r²SCAN+D4 gives SiC (P42/mnm) a cell volume V of 85.36 Å³ and a number of formula units Z of 4.

PET-MAD-S 1.6 (machine-learned potential) gives Zr6RuRh (I4/mmm) a unit-cell volume of 326.0 Å³, a number of formula units Z of 2 and a volume per atom of 20.37 Å³.